DFT results

compound, space group, functional, net magnetic moment excluding 4f moments [μB per formula unit]
DyCrTeO6, P-31c, r2SCAN+U, 0.00